| formula | space group | case | method | remark | result |
|---|---|---|---|---|---|
| Lu<sub>2</sub>SiO<sub>5</sub> (lutetium monosilicate) | P2<sub>1</sub>/c | substitutional magnesium impurity at the lutetium site (MgLu), site 4e at 0.03 0.12 0.23, in the growth that favours it most | r2SCAN with HSE06 band edges | further charges may be stable | defect formation energy ΔH<sub>D</sub>,q (q = +1, E<sub>F</sub> = E<sub>V</sub>) 2.04 eV; defect formation energy ΔH<sub>D</sub>,q (q = 0, E<sub>F</sub> = E<sub>V</sub>) 1.94 eV; defect formation energy ΔH<sub>D</sub>,q (q = -1, E<sub>F</sub> = E<sub>V</sub>) 2.91 eV |
| Ta<sub>4</sub>Ru<sub>5</sub>Al | P4/mmm | - | DFT-r2SCAN | - | ΔE<sub>f</sub> -0.51 eV per atom |
| a-Si<sub>0.71</sub>Y<sub>0.2</sub>La<sub>0.09</sub>O<sub>x</sub>N<sub>y</sub> (N/(N+O) = 0.32) | - | - | r2SCAN+rVV10 | a learned potential made the glass; this method failed its lab check; its conductivities tend to be low | κ<sub>AF</sub> at 600 K 0.956 W/m·K |
| CaNiRuO<sub>6</sub> | C2 | at 600 K | r2SCAN+U | - | median group velocity of heat-carrying phonons along the direction of lowest thermal conductivity 1.9 km/s; median relaxation time of heat-carrying phonons along the lowest-κ direction 3.0 ps |